Simulation summary

With r2SCAN meta-GGA, we obtain for CsCl-type RhZr a density of states at the Fermi level of 0.93 per eV per atom.

Calculations on Ca2MgPt3Ga4 (P-4m2) with r2SCAN meta-GGA yield a ħω_p (intraband, unscreened) of 5.03 eV, a minimum unscreened ħω_p over polarizations of 3.39 eV, a position of the lowest plasmon resonance of 13.59 eV, a LSPR quality factor −ε′/ε″ (λ = 633 nm) of 1.0, a solar absorptance at zero transmittance of 30 % and a daylight transmittance of a 10 nm film of 38 %.